Simulation summary

Calculations on strontium fluoroberyllate (SrBeF₄) in #14 with r²SCAN shifted to the HSE06 gap yield a direct-transition absorption onset at α = 1 × 10⁴ cm⁻¹ of 10.14 eV, a calculated offset of the absorption onset above the band gap of 0.15 eV, a direct-transition absorption onset at α = 10 × 10⁴ cm⁻¹ of 10.82 eV, a direct absorption coefficient at 589 nm of 0.00 per μm and a theoretical maximum power conversion efficiency of a 0.5 μm thick solar cell from direct absorption of 0.0 %.

With r²SCAN+rVV10 shifted to the HSE06 gap, we obtain for Rb2KAgO2 in Pnnm a direct-transition absorption onset at α = 1 × 10⁴ cm⁻¹ of 3.58 eV, a calculated offset of the absorption onset above the band gap of 0.59 eV, a direct-transition absorption onset at α = 10 × 10⁴ cm⁻¹ of 4.13 eV, a direct absorption coefficient at 589 nm of 0.00 per μm and a theoretical maximum power conversion efficiency of a 0.5 μm thick solar cell from direct absorption of 0.9 %.

Calculations on Ag1 As1 O1 S1 in #4 with r²SCAN shifted to the HSE06 gap yield a direct-transition absorption onset at α = 1 × 10⁴ cm⁻¹ of 2.85 eV, a calculated offset of the absorption onset above the band gap of 0.04 eV, a direct-transition absorption onset at α = 10 × 10⁴ cm⁻¹ of 3.51 eV, a direct absorption coefficient at 589 nm of 0.00 per μm and a theoretical maximum power conversion efficiency of a 0.5 μm thick solar cell from direct absorption of 6.2 %.

With r²SCAN shifted to the HSE06 gap, we obtain for H2 O1 Sr1 V1 in #140 a direct-transition absorption onset at α = 1 × 10⁴ cm⁻¹ of 3.15 eV, a calculated offset of the absorption onset above the band gap of 0.28 eV, a direct-transition absorption onset at α = 10 × 10⁴ cm⁻¹ of 3.31 eV, a direct absorption coefficient at 589 nm of 0.00 per μm and a theoretical maximum power conversion efficiency of a 0.5 μm thick solar cell from direct absorption of 2.8 %.

Calculations on K₃TlY₂O₆ (potassium thallium yttrium oxide) in #12 with r²SCAN shifted to the HSE06 gap yield a direct-transition absorption onset at α = 1 × 10⁴ cm⁻¹ of 3.63 eV, a calculated offset of the absorption onset above the band gap of 0.19 eV, a direct-transition absorption onset at α = 10 × 10⁴ cm⁻¹ of 3.95 eV, a direct absorption coefficient at 589 nm of 0.00 per μm and a theoretical maximum power conversion efficiency of a 0.5 μm thick solar cell from direct absorption of 0.8 %.

Calculations on C₁₂H₁₄N₂O₄SZn in #2 with r²SCAN+rVV10 shifted to the HSE06 gap yield a direct-transition absorption onset at α = 1 × 10⁴ cm⁻¹ of 3.46 eV, a calculated offset of the absorption onset above the band gap of 0.12 eV, a direct-transition absorption onset at α = 10 × 10⁴ cm⁻¹ of 4.36 eV, a direct absorption coefficient at 589 nm of 0.00 per μm and a theoretical maximum power conversion efficiency of a 0.5 μm thick solar cell from direct absorption of 1.0 %.

Calculations on Li₄ZnNpO₆ (lithium zinc neptunium oxide) in #5 with r²SCAN shifted to the HSE06 gap yield a direct-transition absorption onset at α = 1 × 10⁴ cm⁻¹ of 4.19 eV, a calculated offset of the absorption onset above the band gap of 0.30 eV, a direct-transition absorption onset at α = 10 × 10⁴ cm⁻¹ of 4.67 eV, a direct absorption coefficient at 589 nm of 0.00 per μm and a theoretical maximum power conversion efficiency of a 0.5 μm thick solar cell from direct absorption of 0.0 %.

Calculations on Br1 Cl3 Rb1 in #1 with r²SCAN+rVV10 shifted to the HSE06 gap yield a direct-transition absorption onset at α = 1 × 10⁴ cm⁻¹ of 3.74 eV, a calculated offset of the absorption onset above the band gap of 0.21 eV, a direct-transition absorption onset at α = 10 × 10⁴ cm⁻¹ of 3.84 eV, a direct absorption coefficient at 589 nm of 0.00 per μm and a theoretical maximum power conversion efficiency of a 0.5 μm thick solar cell from direct absorption of 0.5 %.

With r²SCAN+rVV10 shifted to the HSE06 gap, we obtain for Br1 I2 Li2 Tl1 in #115 a direct-transition absorption onset at α = 1 × 10⁴ cm⁻¹ of 4.20 eV, a calculated offset of the absorption onset above the band gap of 0.52 eV, a direct-transition absorption onset at α = 10 × 10⁴ cm⁻¹ of 4.47 eV, a direct absorption coefficient at 589 nm of 0.00 per μm and a theoretical maximum power conversion efficiency of a 0.5 μm thick solar cell from direct absorption of 0.0 %.

With r²SCAN shifted to the HSE06 gap, we obtain for H1 Li1 O6 P2 in #15 a direct-transition absorption onset at α = 1 × 10⁴ cm⁻¹ of 8.40 eV, a calculated offset of the absorption onset above the band gap of 0.65 eV, a direct-transition absorption onset at α = 10 × 10⁴ cm⁻¹ of 9.55 eV, a direct absorption coefficient at 589 nm of 0.00 per μm and a theoretical maximum power conversion efficiency of a 0.5 μm thick solar cell from direct absorption of 0.0 %.

Calculations on BaScNpO6 in P-31c with r²SCAN shifted to the HSE06 gap yield a direct-transition absorption onset at α = 1 × 10⁴ cm⁻¹ of 3.22 eV, a calculated offset of the absorption onset above the band gap of 0.10 eV, a direct-transition absorption onset at α = 10 × 10⁴ cm⁻¹ of 4.11 eV, a direct absorption coefficient at 589 nm of 0.00 per μm and a theoretical maximum power conversion efficiency of a 0.5 μm thick solar cell from direct absorption of 2.3 %.

With r²SCAN shifted to the HSE06 gap, we obtain for Na2ZnGeS4 in I-4 a direct-transition absorption onset at α = 1 × 10⁴ cm⁻¹ of 3.74 eV, a calculated offset of the absorption onset above the band gap of 0.09 eV, a direct-transition absorption onset at α = 10 × 10⁴ cm⁻¹ of 4.26 eV, a direct absorption coefficient at 589 nm of 0.00 per μm and a theoretical maximum power conversion efficiency of a 0.5 μm thick solar cell from direct absorption of 0.5 %.

Calculations on C₈H₁₈BrNO₂SZn in #2 with r²SCAN+rVV10 shifted to the HSE06 gap yield a direct-transition absorption onset at α = 1 × 10⁴ cm⁻¹ of 5.58 eV, a calculated offset of the absorption onset above the band gap of 0.02 eV, a direct-transition absorption onset at α = 10 × 10⁴ cm⁻¹ of 5.74 eV, a direct absorption coefficient at 589 nm of 0.00 per μm and a theoretical maximum power conversion efficiency of a 0.5 μm thick solar cell from direct absorption of 0.0 %.

With r²SCAN shifted to the HSE06 gap, we obtain for Bi₂InNbO₇ (bismuth indium niobium oxide) in #74 a direct-transition absorption onset at α = 1 × 10⁴ cm⁻¹ of 3.48 eV, a calculated offset of the absorption onset above the band gap of 0.38 eV, a direct-transition absorption onset at α = 10 × 10⁴ cm⁻¹ of 3.80 eV, a direct absorption coefficient at 589 nm of 0.00 per μm and a theoretical maximum power conversion efficiency of a 0.5 μm thick solar cell from direct absorption of 1.4 %.

Calculations on K3 Mg2 O6 Sb1 in #12 with r²SCAN shifted to the HSE06 gap yield a direct-transition absorption onset at α = 1 × 10⁴ cm⁻¹ of 5.25 eV, a calculated offset of the absorption onset above the band gap of 0.23 eV, a direct-transition absorption onset at α = 10 × 10⁴ cm⁻¹ of 5.72 eV, a direct absorption coefficient at 589 nm of 0.00 per μm and a theoretical maximum power conversion efficiency of a 0.5 μm thick solar cell from direct absorption of 0.0 %.

Calculations on C₄H₄BrCu₃N₆ in #2 with r²SCAN+rVV10 shifted to the HSE06 gap yield a direct-transition absorption onset at α = 1 × 10⁴ cm⁻¹ of 3.57 eV, a calculated offset of the absorption onset above the band gap of 0.12 eV, a direct-transition absorption onset at α = 10 × 10⁴ cm⁻¹ of 4.19 eV, a direct absorption coefficient at 589 nm of 0.00 per μm and a theoretical maximum power conversion efficiency of a 0.5 μm thick solar cell from direct absorption of 1.0 %.

With r²SCAN+rVV10 shifted to the HSE06 gap, we obtain for KYZnCl₆ (potassium yttrium zinc chloride) in #163 a direct-transition absorption onset at α = 1 × 10⁴ cm⁻¹ of 6.02 eV, a calculated offset of the absorption onset above the band gap of 0.03 eV, a direct-transition absorption onset at α = 10 × 10⁴ cm⁻¹ of 6.34 eV, a direct absorption coefficient at 589 nm of 0.00 per μm and a theoretical maximum power conversion efficiency of a 0.5 μm thick solar cell from direct absorption of 0.0 %.

Calculations on niobium(V) oxide (Nb₂O₅) in #19 with r²SCAN shifted to the HSE06 gap yield a direct-transition absorption onset at α = 1 × 10⁴ cm⁻¹ of 4.63 eV, a calculated offset of the absorption onset above the band gap of 0.05 eV, a direct-transition absorption onset at α = 10 × 10⁴ cm⁻¹ of 5.07 eV, a direct absorption coefficient at 589 nm of 0.00 per μm and a theoretical maximum power conversion efficiency of a 0.5 μm thick solar cell from direct absorption of 0.0 %.

Calculations on CrNp₂Cl₈ (chromium neptunium chloride) in #12 with r²SCAN+U+rVV10 shifted to the HSE06 gap yield a direct-transition absorption onset at α = 1 × 10⁴ cm⁻¹ of 3.38 eV, a calculated offset of the absorption onset above the band gap of 0.57 eV, a direct-transition absorption onset at α = 10 × 10⁴ cm⁻¹ of 4.12 eV, a direct absorption coefficient at 589 nm of 0.00 per μm and a theoretical maximum power conversion efficiency of a 0.5 μm thick solar cell from direct absorption of 1.6 %.

Calculations on Ca2Ti6O11N2 in Cm with r²SCAN shifted to the HSE06 gap yield a direct-transition absorption onset at α = 1 × 10⁴ cm⁻¹ of 3.94 eV, a calculated offset of the absorption onset above the band gap of 0.34 eV, a direct-transition absorption onset at α = 10 × 10⁴ cm⁻¹ of 4.08 eV, a direct absorption coefficient at 589 nm of 0.00 per μm and a theoretical maximum power conversion efficiency of a 0.5 μm thick solar cell from direct absorption of 0.1 %.

Calculations on C₉H₁₇NO₆ in #4 with r²SCAN+rVV10 shifted to the HSE06 gap yield a direct-transition absorption onset at α = 1 × 10⁴ cm⁻¹ of 6.51 eV, a calculated offset of the absorption onset above the band gap of 0.01 eV, a direct-transition absorption onset at α = 10 × 10⁴ cm⁻¹ of 6.86 eV, a direct absorption coefficient at 589 nm of 0.00 per μm and a theoretical maximum power conversion efficiency of a 0.5 μm thick solar cell from direct absorption of 0.0 %.

With r²SCAN+rVV10 shifted to the HSE06 gap, we obtain for C₁₂H₁₀ClFN₂O₂ in #2 a direct-transition absorption onset at α = 1 × 10⁴ cm⁻¹ of 3.92 eV, a calculated offset of the absorption onset above the band gap of 0.08 eV, a direct-transition absorption onset at α = 10 × 10⁴ cm⁻¹ of 3.95 eV, a direct absorption coefficient at 589 nm of 0.00 per μm and a theoretical maximum power conversion efficiency of a 0.5 μm thick solar cell from direct absorption of 0.1 %.

With r²SCAN+rVV10 shifted to the HSE06 gap, we obtain for C₁₀H₈Br₂CdI₂N₂ in #14 a direct-transition absorption onset at α = 1 × 10⁴ cm⁻¹ of 4.16 eV, a calculated offset of the absorption onset above the band gap of 0.51 eV, a direct-transition absorption onset at α = 10 × 10⁴ cm⁻¹ of 4.81 eV, a direct absorption coefficient at 589 nm of 0.00 per μm and a theoretical maximum power conversion efficiency of a 0.5 μm thick solar cell from direct absorption of 0.0 %.

With r²SCAN+rVV10 shifted to the HSE06 gap, we obtain for Rb4BrClF2 in Imma a direct-transition absorption onset at α = 1 × 10⁴ cm⁻¹ of 5.97 eV, a calculated offset of the absorption onset above the band gap of 0.21 eV, a direct-transition absorption onset at α = 10 × 10⁴ cm⁻¹ of 7.13 eV, a direct absorption coefficient at 589 nm of 0.00 per μm and a theoretical maximum power conversion efficiency of a 0.5 μm thick solar cell from direct absorption of 0.0 %.